Calculated properties

According to DFT-r2SCAN, SrCaZnAl [F-43m] has a distance to the convex hull of 103 meV atom⁻¹, an atomisation energy per atom of 2.40 eV/atom, a DOS at the Fermi level of 0.61 per eV per atom, an unrenormalized Sommerfeld coefficient γ0 of 5.76 mJ/(mol K²) and a ρ of 3.28 g/cc. According to DFT-r2SCAN, Al2Ru2SrB [P4/mmm, no. 123] has a distance to the convex hull of 58 meV atom⁻¹, an atomisation energy per atom of 5.15 eV/atom, a DOS at the Fermi level of 0.37 per eV per atom, an unrenormalized Sommerfeld coefficient γ0 of 5.22 mJ/(mol K²) and a ρ of 5.76 g/cc.